Compound  Symmetry  Theory  Volume of the unit cell (2 atoms) [Å³]
tantalum  Im-3m  PBEsol  35.36